{"compound": "Sc4Pd3Sn", "space_group": "#166", "method": "r2SCAN", "main component V_zz of the EFG tensor at Sn [×10²¹ V/m²]": -2.74, "asymmetry parameter η of the Sn EFG tensor": 0.00}
{"compound": "BaZnAl2", "space_group": "#160", "method": "r2SCAN", "main component V_zz of the EFG tensor at Ba [×10²¹ V/m²]": -4.74, "asymmetry parameter η of the Ba EFG tensor": 0.00, "magnitude of the Ba quadrupole coupling constant [MHz]": 27.1, "highest Ba NQR frequency [MHz]": 13.5, "main component V_zz of the EFG tensor at Zn [×10²¹ V/m²]": 3.73, "asymmetry parameter η of the Zn EFG tensor": 0.00}
{"compound": "Ba6PN2I3", "space_group": "#12", "method": "r2SCAN+rVV10", "main component V_zz of the EFG tensor at P [×10²¹ V/m²]": 1.60, "asymmetry parameter η of the P EFG tensor": 0.05, "main component V_zz of the EFG tensor at N [×10²¹ V/m²]": 0.50, "asymmetry parameter η of the N EFG tensor": 0.20, "magnitude of the N quadrupole coupling constant [MHz]": 0.248, "highest N NQR frequency [MHz]": 0.198}
{"compound": "SrAg3Bi2", "space_group": "C2/m", "method": "r2SCAN+rVV10", "main component V_zz of the EFG tensor at Sr [×10²¹ V/m²]": 0.92, "asymmetry parameter η of the Sr EFG tensor": 0.47, "magnitude of the Sr quadrupole coupling constant [MHz]": 6.78, "highest Sr NQR frequency [MHz]": 1.11}